At the rev-vdW-DF2 level, orthorhombic NiMgN2Cl2 [Amm2] shows a unit-cell volume of 188.4 Å³ and a number of atoms in the cell of 12.
According to GGA-PBEsol, cubic Zr3GeO8 [P-43m] has a unit-cell volume (12 atoms) of 128.2 Å³.
At the GGA-PBEsol level, hexagonal Pt6GeSi2 [P-6] shows a unit-cell volume (9 atoms) of 131.7 Å³ and a volume per atom of 14.63 Å³.
According to MACE-MPA-0 (machine-learned potential), monoclinic Sc6NiRu2Ir3 [C2/m] has a unit-cell volume of 395.7 Å³ and a number of atoms in the cell of 24.
At the GGA-PBEsol level, cubic K3CoF6 [Fm-3m] shows a unit-cell volume of 664.5 Å³ and a number of atoms in the cell of 40.
According to r²SCAN, trigonal MnNi3Al2 [P-3m1] has a unit-cell volume (6 atoms) of 71.28 Å³.
According to AM05, cubic Pt7Au [Fm-3m] has a unit-cell volume of 483.8 Å³ and a number of formula units Z of 4.
According to r²SCAN, orthorhombic Y3Ir3Si2 [Pnma] has a unit-cell volume of 615.4 Å³ and a number of formula units Z of 4.
According to r²SCAN, La2YPt2AgIn3 [Amm2] has a unit-cell volume (Z = 2) of 427.5 Å³.
At the rev-vdW-DF2 level, hexagonal Pd2Ge [P-62m] shows a unit-cell volume (9 atoms) of 136.0 Å³.
According to r2SCAN+D4, tetragonal Li7Bi2S2Br9 [I4/mmm] has a unit-cell volume of 961.2 Å³, a number of atoms in the cell of 40 and a volume per atom of 24.03 Å³.
According to r²SCAN, orthorhombic Ho2Cu2O5 [Pna2_1] has a unit-cell volume (Z = 4) of 463.3 Å³.
At the r²SCAN level, tetragonal MgPd4Zn2Ga [P4/mmm] shows a unit-cell volume (Z = 1) of 115.6 Å³ and a volume per atom of 14.45 Å³.
At the GFN1-xTB (tight binding) level, cubic NaAg3Cl4 [P-43m] shows a unit-cell volume (Z = 1) of 214.7 Å³ and a volume per atom of 26.83 Å³.
According to PET-OMAD-S+D3(BJ) (machine-learned potential), monoclinic RbKScSbTe4 [P2/m] has a unit-cell volume of 256.7 Å³ and a number of atoms in the cell of 8.
According to PBE0, tetragonal Cs2ThBr5I [I4mm] has a unit-cell volume of 792.6 Å³ and a number of formula units Z of 2.
At the r²SCAN level, half-Heusler NiZnSb shows a unit-cell volume (12 atoms) of 203.5 Å³.
According to GGA-PBEsol, orthorhombic NaMnFeAs2 [Cmme] has a unit-cell volume (Z = 4) of 342.2 Å³.
According to HSEsol, monoclinic Ag7NiAl7SiTe16 [P2] has a unit-cell volume (32 atoms) of 942.7 Å³.
According to SevenNet-l3i5 (machine-learned potential), PdGa6 [P4/mmm] (remark: doubtful: it relaxed to a cell whose proportions differ from the given one's by over 8%) has a unit-cell volume of 129.8 Å³, a number of atoms in the cell of 7 and a volume per atom of 18.54 Å³.
At the r2SCAN+D3(BJ) level, monoclinic PtZr2S3Te3 [Cm] shows a unit-cell volume of 452.0 Å³ and a number of atoms in the cell of 18.
According to GGA-PBEsol, trigonal BSbO4 [P3_121] has a unit-cell volume of 206.9 Å³ and a number of formula units Z of 3.
At the r2SCAN+D4 level, rhombohedral NH3I [R-3m] shows a unit-cell volume (hexagonal axes, Z = 6) of 471.3 Å³ and a volume per atom of 15.71 Å³.
At the r2SCAN+rVV10 level, RuB31N32 [Imm2] shows a unit-cell volume (Z = 2) of 1164 Å³.